With DFT-r2SCAN, we obtain for LaPt2Zn3 (P6/mmm, hexagonal) a unit cell volume (Z = 1) of 108.8 Å³. With DFT-r2SCAN, we obtain for ZrBe2 (P6/mmm) a unit cell volume (Z = 1) of 40.95 Å³. With PET-MAD-S 1.6 (machine-learned potential), we obtain for BaPdIn (P-6m2, hexagonal) a unit cell volume of 90.43 Å³ and a number of atoms in the cell of 3. With PBEsol+D3(BJ), we obtain for cubic lanthanum aluminum oxide a unit cell volume (5 atoms) of 52.97 Å³. Calculations on Na2AuF (R-3m) with DFT-r2SCAN yield a unit cell volume (hexagonal axes) of 192.4 Å³ and a number of formula units Z of 3. Calculations on Ti2SnO6 (C222, orthorhombic) with MACE-MPA-0+D3(BJ) (machine-learned potential) yield a unit cell volume of 379.7 Å³ and a number of atoms in the cell of 18. With DFT-r2SCAN, we obtain for Lu3TlB (Pm-3m) a unit cell volume of 116.5 Å³ and a number of atoms in the cell of 5. With DFT-PBEsol, we obtain for W2MnB2 (P4/mbm, tetragonal) a unit cell volume of 104.0 Å³ and a number of atoms in the cell of 10. Calculations on AuCu2 (C2/m) with HSE12s yield a unit cell volume (12 atoms) of 168.9 Å³. Calculations on Cs2PdSb2 (Cmcm) with r2SCAN+rVV10 yield a unit cell volume (20 atoms) of 770.0 Å³. Calculations on ScRuRh2B (P4/mmm) with DFT-r2SCAN yield a unit cell volume (Z = 1) of 68.43 Å³. With DFT-r2SCAN, we obtain for CaLa3H8 (Pm-3m, cubic) a unit cell volume (12 atoms) of 176.4 Å³. Calculations on Sr2BeSb2 (Ibam, orthorhombic) with r2SCAN+rVV10 yield a unit cell volume (Z = 4) of 596.2 Å³. With r2SCAN+rVV10, we obtain for SnGeSeTe (Pm, monoclinic) a unit cell volume of 223.5 Å³ and a number of formula units Z of 2. With DFT-PBE, we obtain for LiGd6ZnAl2 (Cmm2, orthorhombic) a unit cell volume (Z = 4) of 1069 Å³. Calculations on Co4Ni5 (I4/mmm, tetragonal) with DFT-r2SCAN yield a unit cell volume of 190.4 Å³ and a number of atoms in the cell of 18.